Calculated properties

[r2SCAN] hexagonal BaSn3O4 [P-62c]: volume of the unit cell (16 atoms) = 312.2 Å³